DFT results

Task: estimate the r²SCAN result for Co4SnS8 [F-43m, #216].
Answer: S_vib(50 K) 17 J/(mol K), S_vib(100 K) 69 J/(mol K), S_vib(200 K) 196 J/(mol K), S_vib(298 K) 302 J/(mol K), S_vib(600 K) 511 J/(mol K) and S_vib(1000 K) 672 J/(mol K)

Q: What does r2SCAN+rVV10 give for C6H6CuN2O4 [C2/c, #15]?
A: The S_vib(50 K) is 21 J/(mol K), the S_vib(100 K) is 72 J/(mol K), the S_vib(200 K) is 165 J/(mol K), the S_vib(298 K) is 241 J/(mol K), the S_vib(600 K) is 424 J/(mol K) and the S_vib(1000 K) is 602 J/(mol K).